Computed values

| crystal | symmetry | method | result |
|---|---|---|---|
| PtSSe | P63mc | DFT-LDA | unit cell volume (Z = 2) 115.0 Å³; volume per atom 19.16 Å³ |
| chalcopyrite AgInS2 | I-42d | DFT (PBEsol) | unit cell volume (16 atoms) 381.6 Å³ |
| AlCa<sub>2</sub>Sb | Amm2, orthorhombic | PET-OMAD-S (machine-learned potential) | unit cell volume (8 atoms) 221.4 Å³; volume per atom 27.67 Å³ |
| Ti<sub>2</sub>SrBaO<sub>6</sub> | Amm2, orthorhombic | PET-OMat-S+D3(BJ) (machine-learned potential) | unit cell volume (20 atoms) 251.2 Å³ |
| NbTaB<sub>3</sub> | Cmcm, orthorhombic | r2SCAN meta-GGA | unit cell volume (20 atoms) 200.2 Å³; volume per atom 10.01 Å³ |
| Ba3SnS4 | Pm-3m | r2SCAN+rVV10 | unit cell volume (8 atoms) 245.8 Å³ |
| ZnRbH<sub>3</sub> | Pm-3m, cubic | PET-MAD-S 1.6 (machine-learned potential) | unit cell volume (5 atoms) 60.38 Å³ |
| face-centered cubic K | - | DFT (PBE) | unit cell volume (4 atoms) 252.9 Å³; volume per atom 63.23 Å³ |
| Al<sub>12</sub>Ga<sub>6</sub>Zn<sub>3</sub>VTi<sub>6</sub> | R-3, rhombohedral | r2SCAN meta-GGA | unit cell volume (hexagonal axes) 1270 Å³; number of atoms in the cell 84 |
| GeTe | Pnma, orthorhombic | rev-vdW-DF2 | unit cell volume (8 atoms) 228.8 Å³; volume per atom 28.59 Å³ |
| TaRhSi | Pnma | PET-OMat-S (machine-learned potential) | unit cell volume (Z = 4) 177.0 Å³ |
| Mo<sub>4</sub>Nb | R-3m, rhombohedral | r2SCAN meta-GGA | unit cell volume (hexagonal axes, 15 atoms) 240.6 Å³ |